DFT results

Ag3 Y2 (I4/mmm) was studied in r2SCAN+D3(BJ)-ATM, where its unit cell volume equals 220.5 Å³ and its number of atoms in the cell equals 10. Co4Ti4Ge7 (I4/mmm) was studied in DFT (PBE), where its unit cell volume equals 844.8 Å³ and its number of formula units Z equals 4. rock-salt CdTe (Fm-3m) was studied in MACE-MPA-0 (machine-learned potential), where its unit cell volume (Z = 4) equals 231.9 Å³ and its volume per atom equals 28.99 Å³. NbSiC2 (P-4m2) was studied in LAK, where its unit cell volume equals 50.87 Å³, its number of formula units Z equals 1 and its volume per atom equals 12.72 Å³. Ca1 H1 Mn1 P1 (P6_3mc) was studied in DFT (PBEsol) (remark: not the ground state), where its unit cell volume equals 127.0 Å³ and its number of formula units Z equals 2. C1 Si1 (Imm2) was studied in DFT (PBEsol), where its unit cell volume (12 atoms) equals 129.9 Å³ and its volume per atom equals 10.82 Å³. Sc6Pt5Ag (Immm) was studied in DFT (r2SCAN), where its unit cell volume (24 atoms) equals 432.0 Å³. Si3 Sn1 (P3m1) was studied in CHGNet 0.3.0 (machine-learned potential), where its unit cell volume equals 95.25 Å³, its number of atoms in the cell equals 4 and its volume per atom equals 23.81 Å³.